## VInRbBr6 (space group P-31c, trigonal)
r2SCAN+U+rVV10 shifted to the HSE06 gap results
RI at 589 nm (polarization ⊥ c): 1.94
real part of the refractive index for E ∥ c at 589 nm: 1.84

## AgLi3Se2 (space group Ibam, orthorhombic)
r2SCAN shifted to the HSE06 gap results
n (E ∥ a, λ = 589 nm): 2.39
refractive index n along [010] at λ = 589 nm: 2.36
real part of the refractive index for E ∥ c at 589 nm: 2.35